DFT results

r2SCAN+rVV10 run on C10H12F8 (space group P21/c) finished: Bader partial charge averaged over C sites = 0.48 e, Bader partial charge averaged over H sites = 0.05 e, Bader partial charge averaged over F sites = -0.68 e
r2SCAN+D4 run on Cu2Au2SiSe4 (space group I222) finished: magnetic moment = 0.0 μB/atom
DFT (r2SCAN) run on alpha-quartz silica, P-C pair (P_Si–C_O) (remark: C_O–P_Si(-1) is lower with its parts further apart; C_O–P_Si(-3) has rearranged away from the named sites; the host may rearrange around C_O–P_Si(-3); C_O–P_Si(-3) may not be converged; at or just beyond a band edge in HSE06) finished: (-1/-3) defect level above the top of the valence band = 6.98 eV
r2SCAN+rVV10 with HSE06 band edges run on CdInPSe (space group R3m), Cr on In's site, in the growth that favours it most (remark: further charges may be stable) finished: midgap formation energy = 1.68 eV
optB88-vdW run on Mg3YCu8 (space group P1), neutral vacancy on the Mg sublattice (V_Mg) (next to 12 Cu, 1 Mg and 3 Y), calculated in a cell of 36 atoms finished: N(E) within ~0.4 eV of EF = 0.461 states/eV per atom
r2SCAN+U+rVV10 run on FeTe3O7Cl (space group P2_1/c) finished: occupation n_3p per Cl atom = 5.6, normalized first moment of the occupied Cl 3p projected density of states about the VBM = -1.13 eV, occupation n_2p per O atom = 5.0, normalized first moment of the occupied O 2p projected density of states about the VBM = -2.94 eV
r2SCAN+U+rVV10 run on CH7ClCuN2O6 (space group Pnma) finished: distance between the nearest nitrogen and hydrogen atoms = 1.02 Å, distance between the nearest carbon and hydrogen atoms = 1.10 Å, distance between the nearest carbon and oxygen atoms = 1.26 Å, distance between the nearest oxygen and chlorine atoms = 1.44 Å, distance between the nearest copper and nitrogen atoms = 1.97 Å
DFT (r2SCAN) run on TlAg(CO3)2 (space group R-3) finished: rigidity modulus = 20.2 GPa, elastic modulus (E) = 55.7 GPa, Poisson coefficient = 0.38, crystal density = 5.82 g/cm³, bulk modulus (K) = 69.9 GPa, AU = 0.94
WC run on LiZrRhGe (space group F-43m) finished: lowest optical phonon frequency at Γ (imaginary shown as negative) = 175.4 cm^-1
r2SCAN+rVV10 run on C5H7ClN2NiO4 (space group Pna21) finished: pressure derivative of the band gap = -86.6 meV/GPa, calculated bandgap volume deformation potential αV = 1.89 eV, calculated aV (lowest direct gap) = 1.85 eV, d(log moment)/d(log volume) = -0.02, bulk modulus (K) = 21.8 GPa
DFT (r2SCAN) run on La2Pt4Ga3Si (space group P-4m2) finished: density of electronic states at εF = 0.53 per eV per atom
DFT (r2SCAN) run on Hf2Ta2HgSi (space group F222), (3 1 1) slab finished: surface energy γ = 2.0 J m-2
DFT (r2SCAN) run on CaMg2In5 (space group I4/mmm) finished: width of the hyperbolic frequency range = 0.00 eV, average interband contribution to Im(ε) in the 800–2500 nm range = 62
r2SCAN+rVV10 run on film of potassium tetrachloropalladate(II) (001) (P4/mmm) on potassium chloride (100) (Fm-3m) finished: work per unit area to separate the interface into two free surfaces = 0.213 J m-2, minimum distance across the interface d_min = 3.03 Å, interface dipole barrier = -1.16 eV
r2SCAN+rVV10 run on titanium aluminide (101) deposited on zinc oxide (11−20) finished: interlayer distance at the interface = 2.01 Å
r2SCAN with HSE06 band edges run on YCuTeS (space group P21/c), F on Te's site finished: (+1/-1) defect level above the top of the valence band = 0.96 eV, (+1/-1) defect level below the bottom of the conduction band = 0.17 eV
r2SCAN with HSE06 band edges run on Bi3In5S12 (space group C2/m), N incorporated on the S sublattice (N_S), 4i, frac. coords. 0.19 0 0.35, growth conditions minimizing the defect's E_form (remark: further charges may be stable) finished: E_form at the VBM (q = +3) = 0.71 eV, E_form at the VBM (q = +2) = 1.49 eV, E_form at the VBM (q = +1) = 2.28 eV, E_form at the VBM (q = 0) = 3.25 eV, E_form at the VBM (q = -1) = 3.81 eV
DFT (r2SCAN) run on Sc2Ir5P2 (space group P4/mmm) finished: real part of the dielectric function at 633 nm = 9.9, optical dielectric constant (imaginary part, 633 nm) = 32
DFT-PBEsol run on Sr2Pd4As3 (space group I-4m2), ε_biax = +1% in the (001) plane finished: N(E) within ~0.2 eV of EF = 0.418 states/eV per atom, strain energy per atom = 1.414 meV atom⁻¹, ⟨σ∥⟩ (tension positive) = 1.345 GPa
SCAN0 run on CaBi2O4 (space group C2/m), Sb incorporated on the Bi sublattice (Sb_Bi), 1/8 substitution finished: calculated largest eigenvalue gap in the neighborhood of the Fermi level = 3.593 eV, calculated HOMO-LUMO energy gap ΔEHL = 3.593 eV
DFT (LDA) run on TiNb4Al (space group P4/mmm), (1 0 3) slab finished: workfunction = 4.7 eV
DFT (r2SCAN) run on silicon(100)/Sc3Si5 interface, with segregated Se finished: interface energy = 0.68 J m-2
DFT (r2SCAN) run on Ta6WRu5 (space group Immm) finished: crystal density = 15.5 g/cm³
DFT (r2SCAN) run on Ni3Pt (space group I4/mmm), (001) surface, ending in NiPt over 2 Ni finished: workfunction = 5.3 eV
DFT (LDA) run on Co3GeAl2 (space group P4/mmm) finished: average volume per atom = 11 A^3/atom
DFT (r2SCAN) run on WMnPt14 (space group P4/mmm) finished: modulus of the Mn atomic spin moment with SO coupling = 4.07 Bohr magnetons
DFT (r2SCAN) run on MgTl2Se4 (space group P-42m), at the lattice parameters of MgIn2Se4 finished: nearest-neighbor distance averaged over all atoms = 2.598 Å, average distance from the Tl site to its 4 nearest neighbors = 2.662 Å
r2SCAN+rVV10 run on Na4LiBi5 (space group P4/mmm) finished: Vzz at the Li nucleus = -0.01 ×10²¹ V/m²
DFT (r2SCAN) run on Ba3InCl3F6 (space group P6_3/m), (10-10) slab, outermost layer Cl, subsurface Ba and 2 F finished: surface energy γ = 0.3 J m-2
r2SCAN+U+rVV10 run on K2CrSnBr6 (space group P2_1/c) finished: occupation n_3p per K atom = 6.0, normalized first moment of the occupied K 3p projected density of states about the VBM = -13.89 eV, occupation n_3d per Cr atom = 4.6, normalized first moment of the occupied Cr 3d projected density of states about the VBM = -2.52 eV, occupation n_5s per Sn atom = 1.9, normalized first moment of the occupied Sn 5s projected density of states about the VBM = -6.16 eV
r2SCAN+rVV10 run on RbEuSiS4 (space group P212121) finished: arithmetic mean of the phonon frequencies = 210 cm^-1, Debye temperature from the mean lattice vibrational frequency = 402 K, largest gap in the phonon spectrum = 125 cm^-1, zero-point vibrational energy (ZPVE) = 39.0 meV atom⁻¹, cv at 298 K = 0.396 kJ/(kg K)
DFT (r2SCAN) run on Y8CuIn3 (space group P6_3mc) finished: average volume per atom = 28 A^3/atom